{"formula": "triclinic Li₇Nb₁₂O₂₄", "sg": "P-1", "xc": "r2SCAN", "compression modulus [GPa]": 124}